Formula; Space group; System; Theory; Result
B2 CoFe; Pm-3m; -3% biaxial strain in the (111) plane; r²SCAN; lowest zone-center optical phonon frequency (negative if imaginary) 274.9 cm⁻¹
Hf2ZrTaSi2; Fmm2; -; GGA-PBEsol; "lowest zone-center optical phonon frequency (negative if imaginary) 108.6 cm⁻¹; λ_ep 0.257; 300 K electron mean free path 8.078 nm"
Mg2TiGeO6; C2/m; -; GGA-PBEsol; "lowest zone-center optical phonon frequency (negative if imaginary) -102.3 cm⁻¹; mean clamped-ion dielectric constant 4.869; mean long-wavelength refractive index 2.207"
SiC; Cm; at 3 gigapascals; GGA-PBEsol; lowest zone-center optical phonon frequency (negative if imaginary) 230.2 cm⁻¹
ordered Cd0.5Zn0.5PbSb2; I-4; -; PET-OMAD-S (machine-learned potential); lowest zone-center optical phonon frequency (negative if imaginary) 32.58 cm⁻¹
Ga5Al3TeSe7; P3m1; -2.25% biaxial strain in the (0001) plane, other dimensions held; PET-OMat-S+D3(BJ) (machine-learned potential); lowest zone-center optical phonon frequency (negative if imaginary) 13.84 cm⁻¹
ordered Ba0.5Sr0.5Te; P4/mmm; at 2 gigapascals; r²SCAN; "lowest zone-center optical phonon frequency (negative if imaginary) 43.80 cm⁻¹; mean phonon thermal conductivity κ_ph at a temperature of 300 K 8.293 W/m·K; lattice thermal conductivity perpendicular to the c axis at 300 K 8.666 W/m·K; c-axis component of the lattice thermal conductivity tensor at 300 K 7.546 W/m·K; mean phonon thermal conductivity κ_ph at 300 K, excluding phonon-isotope scattering 8.512 W/m·K"
B5PAsSb3; R3m; -; SevenNet-0 (machine-learned potential); lowest zone-center optical phonon frequency (negative if imaginary) 51.82 cm⁻¹
ordered Hf0.5Ti0.5Se2; P2/m; +2% isotropic strain within the (100) plane; rVV10; lowest zone-center optical phonon frequency (negative if imaginary) -79.88 cm⁻¹
ZnAgCl3; P-31m; -; GGA-PBEsol; "lowest zone-center optical phonon frequency (negative if imaginary) 33.37 cm⁻¹; mean clamped-ion dielectric constant 4.141; mean long-wavelength refractive index 2.035; optical birefringence (extraordinary minus ordinary) -0.152"
YHf2TaO8; I-4m2; -; MACE-MPA-0 (machine-learned potential); lowest zone-center optical phonon frequency (negative if imaginary) -130.1 cm⁻¹
Cd3ZnTe4; Amm2; +3% uniaxial strain along [100]; HSE; lowest zone-center optical phonon frequency (negative if imaginary) 32.14 cm⁻¹
In3Al2AsSb4; R3m; -; PET-OMat-S (machine-learned potential); lowest zone-center optical phonon frequency (negative if imaginary) 26.14 cm⁻¹
CoNi2In2; P3m1; -; GGA-PBEsol; lowest zone-center optical phonon frequency (negative if imaginary) 113.7 cm⁻¹
SnSi4Ge2C; Cm; -4.5% biaxial strain in the (001) plane, other dimensions held; PET-OMat-S (machine-learned potential); lowest zone-center optical phonon frequency (negative if imaginary) 37.18 cm⁻¹
GaB4P4Sb; Imm2; -; HSE; lowest zone-center optical phonon frequency (negative if imaginary) 103.2 cm⁻¹